DFT results

When Ti5Sb3N [P63/mcm] is calculated with r²SCAN, the calculated band gap including spin-orbit coupling is 0.00 eV. We ran N12 on μ-Mo6Co7 (under an applied pressure of 3 GPa) and found that its DOS near E_F (about ±0.4 eV) is 1.222 states/eV per atom, its spin polarisation near the Fermi level is -4.51 % and its largest local magnetic moment (spin contribution) is 0.813 Bohr magnetons. We ran GGA-PBEsol on LaZn2Si2N [P4/mmm] and found that its V/N is 16 A^3/atom. When CsPu2O8 [P1] is calculated with r2SCAN shifted to the HSE06 gap, the refractive index extrapolated to infinite wavelength is 2.00, the electronic contribution to the dielectric constant is 4.01, the refractive index at 589 nm is 2.20, the optical birefringence (λ → ∞) is 0.604, the 589 nm birefringence is 0.826 and the photon energy at which the direct absorption coefficient reaches 1 μm⁻¹ is 2.35 eV. We ran r2SCAN+rVV10 on C2H5ClN6PbS [P21/c] and found that its effective mass of electrons along the crystallographic b axis is 2.6 m₀, its effective mass of electrons at an angle of 2° to the normal of the ab plane is 3.0 m₀ and its electron effective mass along a direction 2° from [100] is 7.1 m₀. We ran r²SCAN on BaNd2O4 [Pnma] and found that its electron band mass is 0.73 m₀. When CaV2(P2O7)2 [P-1] is calculated with r2SCAN+U, the C11 is 159 GPa, the C12 is 53.9 GPa, the C13 is 54.6 GPa, the C22 is 192 GPa, the C23 is 58.5 GPa and the C33 is 123 GPa. When SrMgRuGa2 [P4/mmm] is calculated with r²SCAN, the fraction of daylight transmitted by a 10-nm-thick film is 34 %, the spectral width of the hyperbolic regime is 0.00 eV and the mean interband ε″ (800–2500 nm) is 2.8. When the Fe3Pd4 (100) surface [C2/m] (top layer Fe, then Pd) is calculated with r²SCAN, the electron work function is 4.3 eV. When kesterite Cu2ZnSnSe4 [I-4] (+3% shear, axes [110] and [001]) is calculated with PET-OMAD-S+D3(BJ) (machine-learned potential), the min. optical phonon freq. at Γ (imag. as negative) is 53.49 1/cm. When BaTiO3 [C2/c] is calculated with r²SCAN, the electron band mass is 8.60 m₀. When BaTiO3 (phase not stated) is measured, the electron mass is 10 m_e (smallest effective mass, slightly oxygen-deficient). When C on P's site in PtSi3P2 [P1] (site 1a at 0.94 0.56 0.6, in the growth that favours it most) is calculated with r2SCAN with HSE06 band edges, the E_form at the VBM (q = 0) is 2.26 eV and the E_form at the VBM (q = -1) is 2.27 eV. We ran r²SCAN on ZnZrN2 [I41/amd] and found that its shear modulus of elasticity is 87 GPa and its Young's modulus E is 226 GPa. We ran SCAN on TaNb2C3 [Immm] (at 3 GPa) and found that its DOS near E_F (about ±0.2 eV) is 0.317 states/eV per atom. We ran r2SCAN+U on Sr3Fe2RhO9 [P4/mmm] and found that its product of resistivity and electron mean free path along the least favourable axis is 97.2 ×10⁻¹⁶ Ω m² and its transport spin polarization is 32 %. We ran GGA-PBEsol on Si substituting for Ge in LiScPtGe [F-43m] (1 in 8) and found that its calculated width of the largest electronic gap close to E_F is 1.095 eV and its calculated gap between the highest occupied and lowest unoccupied levels is 1.095 eV. We ran r2SCAN+rVV10 on Sr2Pt4Bi3Sb [P-4m2] and found that its PDOS(E_F) of strontium 4d orbitals per eV per atom of Sr is 0.40, its PDOS(E_F) of platinum 5d orbitals per eV per atom of Pt is 0.34, its PDOS(E_F) of bismuth 6s orbitals per eV per atom of Bi is 0.045, its PDOS(E_F) of bismuth 6p orbitals per eV per atom of Bi is 0.50, its PDOS(E_F) of antimony 5s orbitals per eV per atom of Sb is 0.11 and its PDOS(E_F) of antimony 5p orbitals per eV per atom of Sb is 0.33. When the Y3Pt3InSb2 (132) surface [Imm2] is calculated with r²SCAN, the surface energy is 1.1 J/m2. We ran r²SCAN on Cu7Ag [P4/mmm] and found that its average phonon frequency of the Cu atoms is 162 1/cm and its average phonon frequency of the Ag atoms is 139 1/cm. We ran r²SCAN on a 2D form of InAlTe3 [R3m] (1 ML) and found that its DOS near E_F (about ±0.2 eV) is 0.242 states/eV per atom. When Ca3Ni2Pd6Pt [R-3m] is calculated with r²SCAN, the modulus of the Ni atomic spin moment with SO coupling is 0.74 Bohr magnetons. When CsCaUBr6 [P-31c] is calculated with r2SCAN+U shifted to the HSE06 gap, the photon energy at which the direct absorption coefficient reaches 1 μm⁻¹ is 3.34 eV, the calculated optical absorption onset relative to E_g is 0.00 eV, the photon energy at which the direct absorption coefficient reaches 10 μm⁻¹ is 3.63 eV, the α_dir(589 nm) is 0.00 per μm and the ideal PCE at 0.5 μm absorber thickness (direct transitions only) is 1.7 %. We ran r²SCAN on Ba2Ag3Zn [Fmmm] and found that its V_zz(Zn) is 5.55 ×10²¹ V/m², its η_Q(Zn) is 0.12, its magnitude of the Zn quadrupole coupling constant is 16.4 MHz and its highest Zn NQR frequency is 4.90 MHz. We ran r²SCAN on the MgHfZrZn (110) surface [P4mm] (6.5 Å thick film) and found that its DOS near E_F (about ±0.2 eV) is 1.000 states/eV per atom.